Within phonons alone in r²SCAN, at 300 K, LaCu9Ga2 in I41/amd, no. 141 is found to have a mean free path of electrons at 300 K in r2SCAN of 4.9 nm.
Within phonons alone in r²SCAN, at 300 K, Ca2PtIn8 in P4/mmm, no. 123 is found to have a mean free path of electrons at 300 K in r2SCAN of 8.1 nm.